DFT results

Formula & Method & Remark & Result & experiment \\
\hline
trigonal Cs$_2$PtC$_2$(10$\bar{1}$0)/rhombohedral NaLuS$_2$(10$\bar{1}$1) interface & r2SCAN+rVV10 with HSE06 band edges & - & valence band offset ΔE$_v$ (positive if lower in NaLuS$_2$) 2.60 eV; conduction band offset ΔE$_c$ (positive if lower in NaLuS$_2$) 0.86 eV & - \\
monazite-type LaVO$_4$(010)/cubic Si(111) interface & r2SCAN+rVV10 with HSE06 band edges & - & valence band offset ΔE$_v$ (positive if lower in Si) -3.67 eV; conduction band offset ΔE$_c$ (positive if lower in Si) 0.330 eV & - \\
cubic perovskite RbCaF$_3$(100)/trigonal PtS$_2$(0001) interface & r2SCAN+rVV10 with HSE06 band edges & - & valence band offset ΔE$_v$ (positive if lower in PtS$_2$) -2.30 eV; conduction band offset ΔE$_c$ (positive if lower in PtS$_2$) 5.21 eV & - \\
P-3m1 Ba3MgNb2O9(11-20) on F-43m CdS(110) & r2SCAN+rVV10 with HSE06 band edges & - & valence band offset ΔE$_v$ (positive if lower in CdS) -1.38 eV; conduction band offset ΔE$_c$ (positive if lower in CdS) 0.773 eV & - \\
hexagonal AlN(0001)B/hexagonal ZnO(0001)A interface, fit 3 & r2SCAN+rVV10 with dielectric-dependent hybrid r2SCAN band edges & this method missed its lab check & valence band offset ΔE$_v$ (positive if lower in ZnO) -0.63 eV; conduction band offset ΔE$_c$ (positive if lower in ZnO) 2.70 eV & the interface of AlN with ZnO: valence band offset = 0.4 eV (in size, film, ZnO grown by plasma-enhanced MBE, XPS), conduction band offset = 3.3 eV (AlN's edge is the higher, film, ZnO grown by plasma-enhanced MBE, XPS) \\
monoclinic Li$_3$TaO$_4$(001)/cubic FeSi(100) interface & r2SCAN+rVV10 with HSE06 band edges & - & valence band offset ΔE$_v$ (positive if lower in FeSi) -3.44 eV; conduction band offset ΔE$_c$ (positive if lower in FeSi) 1.26 eV & - \\
rhombohedral CaSnF$_6$(01$\bar{1}$2)/hexagonal WSe$_2$(0001) interface & r2SCAN+rVV10 with HSE06 band edges & - & valence band offset ΔE$_v$ (positive if lower in WSe$_2$) -5.88 eV; conduction band offset ΔE$_c$ (positive if lower in WSe$_2$) 0.680 eV & - \\
P42/mnm MgF2(110) on F-43m NbRuSb(110) & r2SCAN+rVV10 with HSE06 band edges & - & valence band offset ΔE$_v$ (positive if lower in NbRuSb) -6.48 eV; conduction band offset ΔE$_c$ (positive if lower in NbRuSb) 2.15 eV & - \\
Cm InGa3N4(010) [wurtzite (11-20)] on R-3 CrCl3(0001) & r2SCAN+rVV10 with HSE06 band edges & - & valence band offset ΔE$_v$ (positive if lower in CrCl$_3$) 2.35 eV; conduction band offset ΔE$_c$ (positive if lower in CrCl$_3$) 0.627 eV & - \\
NaCl-type LiH(100)/cubic RuS$_2$(100) interface & r2SCAN+rVV10 with HSE06 band edges & - & valence band offset ΔE$_v$ (positive if lower in RuS$_2$) -0.35 eV; conduction band offset ΔE$_c$ (positive if lower in RuS$_2$) 1.86 eV & - \\
orthorhombic GeS(001)/cubic TiNiSn(110) interface & r2SCAN+rVV10 with HSE06 band edges & - & valence band offset ΔE$_v$ (positive if lower in TiNiSn) -0.131 eV; conduction band offset ΔE$_c$ (positive if lower in TiNiSn) 0.962 eV & - \\
I-42d ZnGeAs2(101) on I-42d CdSnP2(101), fit 3 & r2SCAN+rVV10 & not checked against measurements & valence band offset ΔE$_v$ (positive if lower in CdSnP$_2$) 0.40 eV; conduction band offset ΔE$_c$ (positive if lower in CdSnP$_2$) 0.16 eV & - \\
orthorhombic CdP$_2$(100)/cubic GaP(110) interface & r2SCAN+rVV10 with HSE06 band edges & - & valence band offset ΔE$_v$ (positive if lower in GaP) -0.13 eV; conduction band offset ΔE$_c$ (positive if lower in GaP) -0.23 eV & - \\
P63/mmc Sc2O2S(0001) on I-42d AgInTe2(110) & r2SCAN+rVV10 with HSE06 band edges & - & valence band offset ΔE$_v$ (positive if lower in AgInTe$_2$) -1.13 eV; conduction band offset ΔE$_c$ (positive if lower in AgInTe$_2$) 1.32 eV & - \\
α-GaGeTe(0001)/cubic Ge(111) interface & r2SCAN+rVV10 with HSE06 band edges & - & valence band offset ΔE$_v$ (positive if lower in Ge) -0.111 eV; conduction band offset ΔE$_c$ (positive if lower in Ge) 0.0218 eV & - \\
cubic KBr(100)/PbFCl-type LaSF(001) interface & r2SCAN+rVV10 with HSE06 band edges & - & valence band offset ΔE$_v$ (positive if lower in LaSF) -0.285 eV; conduction band offset ΔE$_c$ (positive if lower in LaSF) 2.88 eV & - \\